Simulation summary

Task: estimate the rVV10 result for Zr₂SnSe₆ in P3̄m1.
Answer: conventional cell volume 238.0 Å³ and number of atoms in the cell 9

Task: estimate the GGA-PBE result for PbSnGe₂ in R3m.
Answer: unit cell volume (hexagonal axes, Z = 3) 380.4 Å³

Q: What does r2SCAN meta-GGA give for HfMoSi₃C₅ in P3m1?
A: The conventional cell volume (10 atoms) is 119.2 Å³ and the volume per atom is 11.92 Å³.

Q: What does r2SCAN meta-GGA give for RhSbO₄ in I4₁md?
A: The cell volume V (Z = 4) is 268.5 Å³.

Q: What does HISS give for CuAgCdSnS₂Se₂ in P1?
A: The volume of the conventional unit cell is 194.8 Å³ and the number of formula units Z is 1.

Task: estimate the r2SCAN meta-GGA result for LiCu₃ZrS₄ in P4̄3m.
Answer: volume of the conventional unit cell (9 atoms) 175.1 Å³ and volume per atom 19.46 Å³

Task: estimate the GGA-PBE result for C54-TiSi₂.
Answer: unit cell volume 340.1 Å³ and number of formula units Z 8

Task: estimate the r2SCAN meta-GGA result for Zr₃V₂C₃N₂ in I4/mmm.
Answer: unit cell volume (Z = 2) 224.8 Å³ and volume per atom 11.24 Å³

Task: estimate the r²SCAN+rVV10 result for PbO in P4/nmm.
Answer: unit cell volume 79.31 Å³, number of atoms in the cell 4 and volume per atom 19.83 Å³

Task: estimate the r2SCAN meta-GGA result for Ti₇Fe₄Co₂ in C2/m (remark: doubtful).
Answer: cell volume 364.1 Å³ and number of atoms in the cell 26

Task: estimate the PBE+D3(BJ) result for WMo3S6Se2 in Cm.
Answer: volume of the conventional unit cell (24 atoms) 430.1 Å³

Q: What does DFT-LDA give for ScB3As4 in P-4m2?
A: The unit cell volume (Z = 1) is 126.1 Å³.

Task: estimate the r2SCAN meta-GGA result for KBC₄N₄ in I4₁/a.
Answer: unit cell volume (40 atoms) 693.2 Å³ and volume per atom 17.33 Å³

Task: estimate the r²SCAN+rVV10 result for Li₁₀PbHg₅Sn₄Te₂₀ in I4̄.
Answer: volume of the conventional unit cell (80 atoms) 2591 Å³

Q: What does DFT-LDA give for ordered Sn₀.₇₅Ge₀.₂₅Se in Pm?
A: The unit cell volume (8 atoms) is 197.8 Å³.

Task: estimate the GFN1-xTB (tight binding) result for Pb3CdSe2Te2 in R3m.
Answer: unit cell volume (hexagonal axes) 663.4 Å³ and number of atoms in the cell 24